Task: estimate the r2SCAN+rVV10 result for Pt3Te2 (R32).
Answer: calculated density 13.33 g/cc, decomposition energy (negative if stable) 49 meV/atom, E_coh per atom 4.92 eV atom⁻¹ and total DOS at the Fermi energy 0.30 per eV per atom

Task: estimate the a dielectric-dependent hybrid with spin–orbit coupling result for the PbGeO3/NaTaO3 interface, (001) orientation, at the in-plane lattice constant of PbGeO3.
Answer: valence band offset of PbGeO3 with respect to NaTaO3 1.224 eV, calculated Eg(PbGeO3) 0.824 eV and calculated Eg(NaTaO3) 4.484 eV